DFT results

Calculations on Zr$_{2}$PbGeS$_{6}$Se$_{2}$ (No. 8) with PET-OMat-S+D3(BJ) (machine-learned potential) yield a unit cell volume (24 atoms) of 546.6 Å³.
With PET-OMat-S (machine-learned potential), we obtain for Ca$_{2}$Br$_{3}$Cl (No. 6) a unit cell volume of 198.3 Å³, a number of formula units Z of 1 and a volume per atom of 33.04 Å³.
With r²SCAN, we obtain for BaCo$_{2}$Ge$_{2}$ (No. 139) a volume of the conventional unit cell (10 atoms) of 201.8 Å³ and a volume per atom of 20.18 Å³.
With PET-OMat-S (machine-learned potential), we obtain for AgAlSn (No. 216) a volume of the unit cell of 269.9 Å³ and a number of formula units Z of 4.